Cd2ZnS3 [Imm2, No. 44], In substituting for Cd (In_Cd), Δμ at the growth limit of lowest defect ΔHf | r2SCAN with HSE06 band edges | energy of formation for net charge +1 with the electron chemical potential at the VBM -1.65 eV | energy of formation for net charge 0 with the electron chemical potential at the VBM 0.68 eV
K2ThSeS2 [C2/m], Ba on K's site, site 2d at 0 0.5 0.5, in the growth that favours it most | r2SCAN+rVV10 with HSE06 band edges (remark: further charges may be stable) | energy of formation for net charge +1 with the electron chemical potential at the VBM -2.46 eV
Cu2InGaTe2Se2 [C2, No. 5], Mg substituting for Cu (Mg_Cu), 2b site (0, 0.27, 0.5), under growth conditions most favorable to the defect | r2SCAN+rVV10 with HSE06 band edges | energy of formation for net charge +1 with the electron chemical potential at the VBM 0.10 eV | energy of formation for net charge 0 with the electron chemical potential at the VBM 1.06 eV
yttrium oxyfluoride (YOF) [P21/c, No. 14], Y self-interstitial (Y_i), Δμ at the growth limit of lowest defect ΔHf | r2SCAN with HSE06 band edges (remark: further charges may be stable) | energy of formation for net charge +3 with the electron chemical potential at the VBM -8.31 eV | energy of formation for net charge +2 with the electron chemical potential at the VBM -4.38 eV | energy of formation for net charge 0 with the electron chemical potential at the VBM 5.62 eV | energy of formation for net charge -1 with the electron chemical potential at the VBM 11.63 eV | energy of formation for net charge -2 with the electron chemical potential at the VBM 17.54 eV
Ca6Bi2AsP [P21/c, No. 14], C substituting for Bi (C_Bi), Δμ at the growth limit of lowest defect ΔHf | r2SCAN+rVV10 with HSE06 band edges | energy of formation for net charge +3 with the electron chemical potential at the VBM 3.56 eV | energy of formation for net charge +2 with the electron chemical potential at the VBM 3.58 eV | energy of formation for net charge 0 with the electron chemical potential at the VBM 4.28 eV | energy of formation for net charge -1 with the electron chemical potential at the VBM 5.06 eV
Li2In2SiSe6 [Cc, No. 9], Mg substituting for In (Mg_In), 4a site (0.02, 0.4, 0.31), most favorable growth conditions for the defect | r2SCAN+rVV10 with HSE06 band edges | energy of formation for net charge +3 with the electron chemical potential at the VBM 1.20 eV | energy of formation for net charge +2 with the electron chemical potential at the VBM 1.23 eV | energy of formation for net charge +1 with the electron chemical potential at the VBM 0.64 eV | energy of formation for net charge 0 with the electron chemical potential at the VBM 0.97 eV | energy of formation for net charge -1 with the electron chemical potential at the VBM 1.59 eV
altaite (PbTe), thulium atom occupying a lead lattice site, defect formation energy minimized over growth conditions | r2SCAN+rVV10 with HSE06 band edges | energy of formation for net charge +1 with the electron chemical potential at the VBM -0.76 eV | energy of formation for net charge 0 with the electron chemical potential at the VBM 0.39 eV
LiInMo3O8 [P3m1, No. 156], H interstitial defect (H_i), Δμ at the growth limit of lowest defect ΔHf | r2SCAN with HSE06 band edges | energy of formation for net charge +1 with the electron chemical potential at the VBM -0.18 eV | energy of formation for net charge 0 with the electron chemical potential at the VBM 1.02 eV | energy of formation for net charge -1 with the electron chemical potential at the VBM 3.38 eV
ZrCuSiAs-type LaZnAsO [P4/nmm, No. 129], La vacancy defect (Vac_La), Δμ at the growth limit of lowest defect ΔHf | r2SCAN with HSE06 band edges | energy of formation for net charge 0 with the electron chemical potential at the VBM 3.93 eV | energy of formation for net charge -1 with the electron chemical potential at the VBM 3.94 eV | energy of formation for net charge -2 with the electron chemical potential at the VBM 4.00 eV | energy of formation for net charge -3 with the electron chemical potential at the VBM 4.14 eV
Li2HfF6 [P-31m], interstitial F, in the growth that favours it most | r2SCAN with HSE06 band edges | energy of formation for net charge 0 with the electron chemical potential at the VBM 2.40 eV | energy of formation for net charge -1 with the electron chemical potential at the VBM 5.21 eV
sulvanite Cu3VS4 [P-43m, No. 215], N substituting for S (N_S), Δμ at the growth limit of lowest defect ΔHf | r2SCAN with HSE06 band edges (remark: further charges may be stable) | energy of formation for net charge 0 with the electron chemical potential at the VBM 2.25 eV | energy of formation for net charge -1 with the electron chemical potential at the VBM 3.16 eV
cadmium tin phosphide chalcopyrite, Sn self-interstitial (Sn_i), Δμ at the growth limit of lowest defect ΔHf | r2SCAN+rVV10 with HSE06 band edges (remark: further charges may be stable) | energy of formation for net charge +2 with the electron chemical potential at the VBM 1.84 eV | energy of formation for net charge +1 with the electron chemical potential at the VBM 2.67 eV | energy of formation for net charge 0 with the electron chemical potential at the VBM 3.58 eV
Mg3WN4 [Pmn21], interstitial W, in the growth that favours it most | r2SCAN with HSE06 band edges | energy of formation for net charge +3 with the electron chemical potential at the VBM 0.39 eV | energy of formation for net charge +2 with the electron chemical potential at the VBM 2.54 eV | energy of formation for net charge +1 with the electron chemical potential at the VBM 5.22 eV
Cu2MgSiTeSe3 [Cm, No. 8], N substituting for Se (N_Se), 2a site (0.89, 0, 0.74), most favorable growth conditions for the defect | r2SCAN with HSE06 band edges (remark: further charges may be stable) | energy of formation for net charge 0 with the electron chemical potential at the VBM 2.67 eV | energy of formation for net charge -1 with the electron chemical potential at the VBM 3.19 eV
Si2(CN2)N2 [Aea2, No. 41], Si self-interstitial (Si_i), in equilibrium with the host's decomposition products | r2SCAN with HSE06 band edges (remark: further charges may be stable) | energy of formation for net charge +4 with the electron chemical potential at the VBM 1.28 eV | energy of formation for net charge +3 with the electron chemical potential at the VBM 1.64 eV | energy of formation for net charge +2 with the electron chemical potential at the VBM 1.95 eV | energy of formation for net charge +1 with the electron chemical potential at the VBM 4.37 eV | energy of formation for net charge 0 with the electron chemical potential at the VBM 6.60 eV | energy of formation for net charge -1 with the electron chemical potential at the VBM 9.85 eV
bismuthinite (bismuth sulfide) [Pnma, No. 62], Bi on the S site (Bi_S), Wyckoff position 4c at (0.21, 0.25, 0.31), growth conditions giving the defect its lowest formation energy | r2SCAN+rVV10 with HSE06 band edges (remark: further charges may be stable) | energy of formation for net charge +3 with the electron chemical potential at the VBM -2.21 eV | energy of formation for net charge +2 with the electron chemical potential at the VBM -1.01 eV | energy of formation for net charge +1 with the electron chemical potential at the VBM -0.03 eV | energy of formation for net charge 0 with the electron chemical potential at the VBM 1.40 eV | energy of formation for net charge -1 with the electron chemical potential at the VBM 2.58 eV